CoFeGeSi (P21, no. 4); r2SCAN meta-GGA; calculated energy band gap: 0.00 eV
Mn3O2F4 (C2/m); HSE06 hybrid DFT; calculated energy band gap: 2.18 eV